DFT results

| crystal | symmetry | case | theory | remark | result |
|---|---|---|---|---|---|
| Ga4PAsSb2 | Pmm2 | +1.5% uniaxial strain along [010] | SevenNet-0+D3(BJ) (machine-learned potential) | - | lowest optical-branch frequency at the BZ center (negative for an imaginary mode) 50.11 cm⁻¹ |
| Mg$_{7}$Pt$_{2}$Au$_{2}$ | Imm2 | - | r²SCAN, for the best-conducting or the mean polarisation | - | first plasmon energy E$_{p}$ (best-conducting or mean polarisation) 9.89 eV |
| CoP3 | Im-3 | - | r2SCAN | - | vibrational free energy at 50 K 62 meV/atom; vibrational free energy at 100 K 62 meV/atom; vibrational free energy at 200 K 56 meV/atom; vibrational free energy at 298 K 42 meV/atom; vibrational free energy at 600 K -37 meV/atom; vibrational free energy at 1000 K -199 meV/atom |
| K$_{4}$MgW$_{3}$O$_{12}$ | P$\bar{1}$ | - | r2SCAN | - | bulk modulus B$_{0}$ 27 GPa |
| Cu$_{4}$AuBi | F$\bar{4}$3m | - | r2SCAN | - | mean Bader atomic volume of copper 12.3 Å³; mean Bader atomic volume of gold 20.2 Å³; mean Bader atomic volume of bismuth 20.4 Å³ |
| VMnRuIr | F$\bar{4}$3m | - | r2SCAN | - | E$_{form}$ -0.42 eV atom⁻¹ |
| Mg$_{2}$Ge$_{3}$O$_{8}$ | C2/m | Cl$_\text{O}$ center, Wyckoff position 4i (0.39, 0, 0.6), at the chemical potential limit that most favours the defect | r²SCAN with HSE06 band edges | further charges may be stable | energy of formation for net charge +1 with the electron chemical potential at the VBM -1.35 eV; energy of formation for net charge -1 with the electron chemical potential at the VBM 8.93 eV |
| film of hexagonal TiSe (10$\bar{1}$0) on monoclinic ZrO$_{2}$ (11$\bar{1}$) | - | - | r²SCAN+rVV10 with HSE06 band edges | this method failed a lab check: a barrier's change between two metals on one substrate | n-type barrier height 1.24 eV; p-type barrier height 3.96 eV |
| cubic ZnS (110) grown on trigonal Cs$_{2}$PtC$_{2}$ (10$\bar{1}$0) | - | - | r²SCAN+rVV10 with HSE06 band edges | - | band offset VBM(film) − VBM(substrate) -3.89 eV; band offset CBM(film) − CBM(substrate) -2.00 eV |
| tungstenite (tungsten(IV) sulfide) | P6$_{3}$/mmc | Zr$_\text{W}$ center | r²SCAN+rVV10 with HSE06 band edges | further charges may be stable | E(2-/-) - E$_{VBM}$ 0.80 eV; E$_{CBM}$ - E(2-/-) 0.77 eV |
| CaCo$_{2}$Ga$_{2}$B | P4/mmm | - | r2SCAN | - | principal component of the electric field gradient at the boron site 1.82 ×10²¹ V/m²; asymmetry parameter η of the B EFG tensor 0.00; magnitude of C$_{Q}$(B) 1.79 MHz; max. NQR freq. (B) 0.893 MHz |
| MgCd$_{3}$S$_{4}$ | P$\bar{4}$3m | - | r2SCAN | - | lowest optical-branch frequency at the BZ center (negative for an imaginary mode) 54.78 cm⁻¹ |
| Ba$_{12}$P$_{6}$N | R$\bar{3}$ | - | r²SCAN+rVV10 | - | average Bader charge of Ba 1.17 e; average Bader charge of P -2.00 e; average Bader charge of N -1.91 e |
| YScAu$_{2}$Cd$_{2}$ | P4/mmm | - | r2SCAN | - | D(E) averaged from about 0.2 eV below to about 0.2 eV above E$_{F}$ 0.430 states/eV per atom |
| SnSeTe | C2/m | with the lattice vectors of PtSeTe | rev-vdW-DF2 | - | D(E) averaged from about 0.2 eV below to about 0.2 eV above E$_{F}$ 0.326 states/eV per atom |
| non-crystalline Hf$_{0.93}$Ti$_{0.07}$O$_{x}$ | - | - | r²SCAN+rVV10 | a learned potential made the glass | specific heat capacity in the harmonic approximation at 500 K 0.331 J/(g K); specific heat capacity in the harmonic approximation at 600 K 0.342 J/(g K) |
| NiAlSi | Pnma | - | r2SCAN | - | E$_{form}$ -0.50 eV atom⁻¹ |
| SrLaCuS$_{3}$ | Pnma | - | r2SCAN | - | ρ$_{calc}$ 4.77 g/cm³; E$_{compound}$ − E$_{competing}$ phases -21 meV/atom; cohesive energy of the solid 5.06 eV atom⁻¹ |
| Mo$_{6}$GeSi | Pm$\bar{3}$ | - | r2SCAN | - | modulus of rigidity (G) 135 GPa; Young's modulus 345 GPa; Poisson's ratio (μ) 0.28; ρ$_{calc}$ 9.49 g/cm³; B 259 GPa; universal elastic anisotropy index 0.15 |
| Mn$_{4}$NiC$_{2}$As | P$\bar{6}$m2 | +1.6% (11$\bar{2}$0) biaxial strain | PBEsol | - | lattice parameter a 2.914 Å; c 11.72 Å; ρ$_{calc}$ 7.382 g/cm³; mean nearest-neighbour (NN) spacing 2.093 Å; shortest C–X distance (X in the first shell) 1.938 Å; largest C–ligand distance in the first coordination shell 1.997 Å |
| Ba$_{5}$In$_{2}$Sn$_{5}$ | C2/m | - | r2SCAN | - | barium 5d density of states at the Fermi energy per eV per barium atom 0.13; indium 5s density of states at the Fermi energy per eV per indium atom 0.044; indium 5p density of states at the Fermi energy per eV per indium atom 0.060; tin 5s density of states at the Fermi energy per eV per tin atom 0.016; tin 5p density of states at the Fermi energy per eV per tin atom 0.24 |
| Pm-3m SrHg(110) on P31c Si3N4(10-10) | - | - | r²SCAN+rVV10 | this method failed a lab check: work of separation | work of separation 2.26 J m⁻² |
| Ag$_{5}$PaS$_{5}$ | C2/m | - | r2SCAN | - | principal component of the electric field gradient at the protactinium site -19.0 ×10²¹ V/m²; asymmetry parameter η of the Pa EFG tensor 0.26 |
| Ti2Nb3Fe | R-3m | - | MS1 | - | V/N 16.9 Å³/atom |
| TaFePt$_{2}$ | P4/mmm | neutral Pt$_\text{Fe}$ center, 32-site supercell | PBEsol | - | mean outward displacement of first-shell atoms from the defect site 0.047 Å; displacement d$_{max}$ of the most displaced host atom 0.070 Å |
| CsPF6 | R-3 | - | r2SCAN | - | V/N 16.1 Å³/atom |
| SrMgCdBr$_{6}$ | P$\bar{3}$1c | - | r²SCAN+rVV10 shifted to the HSE06 gap | - | long-wavelength index of refraction 1.85; electronic part of the relative permittivity (ε$_{el}$) 3.41; optical constant n at 589 nm 1.89; static electronic birefringence 0.016; Δn at 589 nm 0.018; V-number 31 |
| Pb$_{2}$NiNpO$_{8}$ | Cmmm | - | r²SCAN+U shifted to the HSE06 gap | - | long-wavelength index of refraction 2.28; electronic part of the relative permittivity (ε$_{el}$) 5.20; optical constant n at 589 nm 2.40; static electronic birefringence 0.208; Δn at 589 nm 0.228; direct optical absorption onset E$_{onset}$ at 1 μm⁻¹ 3.07 eV |
| Pd2Pt4In2B | I4/mmm | - | r2SCAN | - | computed band gap 0.00 eV |
| HfNbMo$_{14}$ | Cmmm | - | r2SCAN | - | CIELAB lightness L* 82; CIELAB red-green coordinate a* 0.00; CIELAB yellow-blue coordinate b* 1; CIELAB chroma 1 |
| Pt$_{5}$Bi$_{8}$I$_{3}$ | C2/m | - | r²SCAN+rVV10 | - | elastic stiffness C46 3.8 GPa |
| NaH$_{2}$SI | Pmma | - | r²SCAN+rVV10 | - | principal component of the electric field gradient at the iodine site -2.73 ×10²¹ V/m²; asymmetry parameter η of the I EFG tensor 0.02; magnitude of C$_{Q}$(I) 45.5 MHz; max. NQR freq. (I) 13.6 MHz |